Simulation summary

crystal, space group, system, functional, result
Fe4 Nb1 Ti1, "F4̄3m, cubic", "double counting: fixed, kelvin: 600", PBEsol+DMFT at 600 K with a fixed double counting, share of the density of states projected onto magnetic ions at the poorer gap edge in dynamical mean-field theory (0 if there is no gap or a wide band sets it) 0.0 %
Be1 Br2 Cs1 H1, "P2₁2₁2₁, orthorhombic", -, r2SCAN+rVV10, calculated smallest valence-to-conduction band separation at the same k-point 5.67 eV
B1 N6 P3, "P1, triclinic", -, DFT (r2SCAN), net spin moment 0.00 μ_B/atom
Li2Si3B2O10, I-42d, -, DFT (r2SCAN), ν of the strongest IR band within 770–1250 cm⁻¹ 944 1/cm; intensity of the strongest IR band in the 770–1250 cm⁻¹ region relative to the total IR intensity at all frequencies 23 %; band strength A of the most intense infrared absorption within 770–1250 cm⁻¹ 3219 km/mol per formula unit; integrated infrared intensity per unit volume over the 770–1250 cm⁻¹ region 63.45 km/mol per Å³
Ag2 Ba1 S4 Zr1, "I222, orthorhombic", -, DFT (r2SCAN), V/N 25.4 Å3/atom
gamma''-iron mononitride, -, -, DFT (LDA), DOS within ~0.2 eV of EF 0.630 states/eV per atom; Fermi velocity averaged over the Fermi surface 3.779 10⁵ m/s
Li1 P1 Sr1, "P6₃/mmc, hexagonal", -, hybrid DFT (HSE06), calculated electronic band gap 2.06 eV
rocksalt zirconium carbide, "Fm3̄m, cubic", -, DFT (r2SCAN), DOS within ~0.4 eV of EF 0.143 states/eV per atom; ħω_p (directional average) 3.220 eV; direction-averaged ρλ 32.35 10⁻¹⁶ Ω m²
Co1 Na4 O3, "Cc, monoclinic", -, DFT (r2SCAN), largest atomic magnetic moment 2.30 μB; saturation magnetization 0.00 T; magnetic energy difference ΔE = E_other − EFM (lowest-energy other order) -6 meV per magnetic atom
Ba2P2Se6, P21/c, -, hybrid DFT (HSE06), calculated electronic band gap 3.13 eV
BaGeF6, R-3m, -, DFT (r2SCAN), electronic dielectric constant 2.25; lowest Γ-point optical vibrational wavenumber -24 1/cm; max. Gamma-point phonon frequency (incl. LO/TO splitting) 648 1/cm; birefringence Δn at zero frequency 0.060
Sr2CrVO6, Fm-3m, -, r2SCAN+U, calculated density 5.49 g/cm³